Simulation summary

Compound & Symmetry & Functional & Result \\
\hline
K$_2$ZnFeO$_4$ & No. 82 & r²SCAN & volume of the unit cell 235.7 Å³; number of atoms in the cell 16; volume per atom 14.73 Å³ \\
Te$_4$Se$_5$ & No. 1 & GGA-PBE & cell volume V (Z = 1) 284.7 Å³ \\
In$_2$Al$_2$Sb$_3$As & No. 160 & MS0 & volume of the unit cell (hexagonal axes) 733.8 Å³; number of atoms in the cell 24 \\
Cs2(HTe)(SeH) & Pm & r2SCAN+rVV10 & unit cell volume 209.9 Å³; number of atoms in the cell 6 \\
ZrAg$_5$ & No. 123 & HSE06 & conventional cell volume (6 atoms) 110.7 Å³ \\
Sc$_3$O & No. 193 & r²SCAN & unit cell volume (8 atoms) 146.6 Å³ \\
WNbS$_2$Se$_2$ & No. 156 & PBE+D3(BJ) & unit cell volume (6 atoms) 114.8 Å³ \\
HfGe$_2$Si$_3$N$_8$ & No. 8 & PET-MAD-S 1.6 (machine-learned potential) & conventional cell volume (28 atoms) 270.7 Å³; volume per atom 9.667 Å³ \\
chalcopyrite CuGaTe2 & I-42d & HSE06 & conventional cell volume 442.3 Å³; number of atoms in the cell 16 \\
CsSc(SeO3)2 & Pnma & r2SCAN+rVV10 & unit cell volume (Z = 4) 669.6 Å³ \\
Ta$_3$Pd & No. 223 & r2SCAN+rVV10 & unit cell volume (8 atoms) 136.5 Å³ \\
AgCu$_2$AsO$_4$ & No. 114 & r2SCAN+rVV10 & cell volume V 204.2 Å³; number of formula units Z 2; volume per atom 12.76 Å³ \\
Ag2ZnBi & P4/mmm & r²SCAN & cell volume 80.52 Å³; number of formula units Z 1 \\
Co$_2$FeGa & No. 225 & GGA-PBE & unit cell volume (Z = 4) 187.0 Å³ \\
Sr$_2$SnSe$_3$ & No. 164 & GGA-PBEsol & unit-cell volume 173.8 Å³; number of atoms in the cell 6; volume per atom 28.96 Å³ \\
BaCaGaGeN & No. 11 & r²SCAN & unit cell volume (Z = 2) 232.4 Å³ \\
LaPd4In2 & I4/mmm & r²SCAN & cell volume 269.7 Å³; number of atoms in the cell 14 \\
Nb7Mo & P4/mmm & LDA & cell volume (Z = 1) 134.4 Å³ \\
Cd$_8$SeS$_3$Te$_4$ & No. 5 & Stillinger-Weber (force field) & volume of the unit cell 943.3 Å³; number of atoms in the cell 32 \\
CaBN & No. 63 & r²SCAN & unit cell volume 150.6 Å³; number of formula units Z 4; volume per atom 12.55 Å³ \\
Ga(OH)$_2$Cl & No. 14 & r²SCAN & unit cell volume (24 atoms) 273.6 Å³; volume per atom 11.40 Å³ \\
RuGe & No. 221 & LDA & unit cell volume 26.40 Å³; number of formula units Z 1 \\
AlB2-type YSi$_2$ & - & GGA-PBEsol & unit cell volume (Z = 1) 55.83 Å³ \\
MgGeO$_2$ & No. 129 & rev-vdW-DF2 & unit cell volume 123.4 Å³; number of formula units Z 2; volume per atom 15.43 Å³ \\
CuZn$_3$Te$_4$ & No. 215 & HISS & cell volume V (Z = 1) 220.3 Å³ \\
LaNbAl4 & F-43m & r2SCANh & cell volume (24 atoms) 456.4 Å³ \\
CdZnSe$_2$ & No. 156 & optB88-vdW & volume of the unit cell 107.0 Å³; number of atoms in the cell 4 \\
Sc3AlN4 & Cmmm & OFR2 & unit cell volume 169.7 Å³; number of formula units Z 2 \\
W$_2$Mo$_4$RuAg & No. 47 & GGA-PBEsol & cell volume (Z = 1) 122.7 Å³ \\
graphite (C) & No. 194 & LDA & cell volume (4 atoms) 33.27 Å³ \\
CsAgF$_2$ & No. 123 & LDA & unit cell volume (Z = 1) 76.88 Å³ \\
AlOCl & No. 29 & r2SCAN+rVV10 & conventional cell volume 220.2 Å³; number of formula units Z 4; volume per atom 18.35 Å³ \\